First-principles data

We ran DFT (r2SCAN) on Mn2SbAs (P-6m2) and found that its energy above hull is 38 meV/atom, its cohesive energy is 3.27 eV/atom, its states at Fermi level is 0.42 per eV per atom, its unenhanced Sommerfeld coefficient is 3.96 mJ/(mol K²), its density is 6.49 g/cm³ and its formation energy with spin-orbit coupling is -0.303 eV/atom.
When NbCrSi4 (C2/m) is calculated with DFT (r2SCAN), the energy above hull is 113 meV/atom, the cohesive energy is 5.05 eV/atom, the states at Fermi level is 0.33 per eV per atom, the unenhanced Sommerfeld coefficient is 4.68 mJ/(mol K²) and the density is 5.40 g/cm³.